Computed values

Crystal, Symmetry, Method, Result
rocksalt SrS, Fm-3m, r2SCAN+D4, unit cell volume (Z = 4) 218.8 Å³
CaCu2Si, Cmcm, r2SCAN, unit cell volume (16 atoms) 280.6 Å³
RhCuAl, Fmmm, PBEsol, unit cell volume 324.1 Å³; number of atoms in the cell 24
In2N, P63mc, mBEEF, unit cell volume (6 atoms) 103.4 Å³; volume per atom 17.23 Å³